Computed values

CaLa2Ag6 (space group P6/mmm) was studied in r2SCAN meta-GGA, where its energy above the convex hull equals 23 meV atom⁻¹, its atomization energy per atom equals 3.29 eV atom⁻¹, its N(EF) equals 0.76 per eV per atom, its unrenormalized Sommerfeld coefficient γ0 equals 16.20 mJ/(mol K²) and its theoretical density equals 7.30 g/cm3.
YTiPO (space group P4/nmm, tetragonal) was studied in PBEsol+DMFT, where its electronic specific-heat coefficient γ equals 5.184 mJ/(mol K²).
Within r2SCAN meta-GGA, CeSn2S4 (space group Cmcm) is found to have an energy above the convex hull of 108 meV atom⁻¹, an atomization energy per atom of 4.26 eV atom⁻¹, a N(EF) of 0.77 per eV per atom, an unrenormalized Sommerfeld coefficient γ0 of 12.74 mJ/(mol K²), a theoretical density of 4.91 g/cm3 and a spin-orbit-corrected formation energy per atom of -1.069 eV atom⁻¹.
Within r2SCAN meta-GGA, SrSnS3 (space group Pnma) is found to have a constant-volume heat capacity at 50 K of 33.0 J/(mol K), a constant-volume heat capacity at 100 K of 73.0 J/(mol K), a constant-volume heat capacity at 200 K of 106.0 J/(mol K), a constant-volume heat capacity at 298 K of 115.5 J/(mol K), a constant-volume heat capacity at 600 K of 122.5 J/(mol K) and a constant-volume heat capacity at 1000 K of 124.0 J/(mol K).